Within r²SCAN+rVV10 with HSE06 band edges, substitutional molybdenum on the arsenic site in InAsS4 (space group I-4) is found to have a zero-phonon line (ZPL) for electron capture at q = +1 of 1.52 eV, an E_rel (e⁻ capture at q = +1) of 0.29 eV, a mean phonon energy Eph for capture of an electron by the +1 charge state of 32 meV, a Huang–Rhys factor (lower bound) for electron capture in the +1 charge state of 9.1, a classical electron capture barrier for charge state +1 of 1.28 eV and an emission maximum assuming radiative electron capture by a center of charge +1 of 1.23 eV.